Simulation summary

At the r2SCAN meta-GGA level, Ni<sub>8</sub>CuAu (C2/m) (remark: another spin order may be lower) shows a magnetic moment of 5.53 μB per formula unit.

At the r2SCAN+rVV10 level, CsAu<sub>3</sub>Te<sub>2</sub> (P-3m1) shows a magnetic moment of 0.00 μB per formula unit.